Calculated properties

## orthorhombic thorium selenide ThSe3 (Pnma, #62)
r²SCAN results
unit cell volume (Z = 4): 485.1 Å³

## orthorhombic lutetium uranium oxide Lu2UO6 (Immm, #71)
r²SCAN results
unit cell volume (18 atoms): 216.5 Å³
volume per atom: 12.03 Å³

## tetragonal CsZn4P2As (P4/mmm, #123)
DFT-LDA results
unit cell volume (8 atoms): 163.2 Å³

## cubic zirconium platinum germanide ZrPtGe (F-43m, #216)
GGA-PBEsol results
unit cell volume (12 atoms): 230.3 Å³

## cubic Mg-Y-Pd-Ag compound MgYPdAg (F-43m, #216)
r²SCAN results
unit cell volume: 320.1 Å³
number of atoms in the cell: 16

## alpha-Sn (Fd-3m)
GGA-PBEsol results
unit cell volume (8 atoms): 278.2 Å³

## tetragonal magnesium ruthenium cobalt carbide MgRu2CoC (P4/mmm, #123)
MS2 results
unit cell volume: 60.43 Å³
number of formula units Z: 1

## orthorhombic Au-Al compound AuAl (Cmcm, #63)
GGA-PBEsol results
unit cell volume: 134.2 Å³
number of formula units Z: 4

## triclinic SnGe3O4 (P1, #1)
DFT-LDA results
unit cell volume: 123.0 Å³
number of atoms in the cell: 8

## orthorhombic CsFeO2
r2SCAN+U results
unit cell volume (Z = 16): 1184 Å³

## tetragonal Rh-Pt-Al compound Rh3PtAl4 (P4/mmm, #123)
PET-MAD-S 1.6 (machine-learned potential) results
remark: doubtful: it relaxed to a cell whose proportions differ from the given one's by over 8%
unit cell volume: 108.4 Å³
number of atoms in the cell: 8

## HfO2 (C2/m)
r²SCAN results
unit cell volume (Z = 8): 343.6 Å³

## rhombohedral KBi2ScTiOs2O12 (R3, #146)
HSE results
unit cell volume (hexagonal axes, Z = 3): 738.7 Å³

## orthorhombic Ga2SbP (Pmc2_1, #26)
PET-OMAD-S+D3(BJ) (machine-learned potential) results
unit cell volume (8 atoms): 185.1 Å³
volume per atom: 23.14 Å³

## Li2MoO4 (R-3)
r²SCAN results
unit cell volume (hexagonal axes, 126 atoms): 1691 Å³

## orthorhombic cesium magnesium gadolinium sulfide CsMgGdS3 (Cmcm, #63)
PBE+U results
unit cell volume: 715.0 Å³
number of formula units Z: 4

## crednerite CuMnO2
GGA-PBEsol results
unit cell volume: 89.36 Å³
number of atoms in the cell: 8

## anti-La2O3-type Mg3Sb2
PET-OMAD-S (machine-learned potential) results
unit cell volume: 128.5 Å³
number of formula units Z: 1

## InCl2F (Immm)
r2SCAN+rVV10 results
unit cell volume (8 atoms): 177.0 Å³
volume per atom: 22.13 Å³

## cubic titanium germanide TiGe (F-43m, #216)
SevenNet-l3i5 (machine-learned potential) results
unit cell volume: 206.6 Å³
number of atoms in the cell: 8

## orthorhombic Cu3Pt6SiB3S14 (P222_1, #17)
GGA-PBEsol results
unit cell volume: 891.5 Å³
number of formula units Z: 2
volume per atom: 16.51 Å³

## LiGdSi2N4 (Pca21)
r²SCAN results
unit cell volume (64 atoms): 711.7 Å³

## rhombohedral Ni4GeSi3 (R3, #146)
PET-OMat-S (machine-learned potential) results
unit cell volume (hexagonal axes): 284.9 Å³
number of atoms in the cell: 24

## monoclinic silver bismuth oxide AgBi2O6 (C2/m, #12)
r²SCAN results
unit cell volume (Z = 2): 251.6 Å³
volume per atom: 13.98 Å³